Computed values

Crystal	Symmetry	Method	Result
VMo4Si10	#139	PET-OMAD-S (machine-learned potential)	conventional cell volume 393.8 Å³; number of atoms in the cell 30; volume per atom 13.13 Å³
Cu2MgSiS4	#31	HSEsol	unit-cell volume 294.6 Å³; number of formula units Z 2
Hg2GeTe4	P212121	r2SCAN+rVV10	unit cell volume 921.5 Å³; number of formula units Z 4
Li2Pb2CuB4O10	C2/c	r²SCAN	unit cell volume 918.1 Å³; number of atoms in the cell 76
ordered In0.5Ga0.5N	#31	PET-MAD-S 1.6 (machine-learned potential)	volume of the conventional unit cell (8 atoms) 106.7 Å³
Sc2Mn3Fe	#63	r²SCAN	unit cell volume (Z = 4) 383.5 Å³
Ti4Re3Cu	#123	r²SCAN	volume of the conventional unit cell (8 atoms) 119.0 Å³
Y2GeTe4	#1	r2SCAN+rVV10	conventional cell volume 2276 Å³; number of formula units Z 10
Hf3MoC3N	#38	BEEF-vdW	cell volume (Z = 2) 188.7 Å³; volume per atom 11.80 Å³
BaIn3Sn2	#164	r2SCAN+rVV10	unit cell volume (6 atoms) 176.3 Å³
Mg2SnO4	#55	r²SCAN	unit cell volume (Z = 2) 155.3 Å³; volume per atom 11.09 Å³
AgCo2InTe6	#4	r2SCAN+rVV10	volume of the conventional unit cell 490.2 Å³; number of formula units Z 2
Ta2O5	#55	GGA-PBE	cell volume V (14 atoms) 251.2 Å³; volume per atom 17.94 Å³
Ca4AsCl5	Cmmm	r²SCAN	cell volume 554.4 Å³; number of formula units Z 2; volume per atom 27.72 Å³
C15H10CsNO5	#4	r2SCAN+rVV10	cell volume V (64 atoms) 664.3 Å³
CrHfO5	#18	r2SCAN+rVV10	volume of the unit cell (Z = 8) 692.7 Å³